* Tl2CoMnO6 (space group R3): r2SCAN+U formation enthalpy -1.2 eV/atom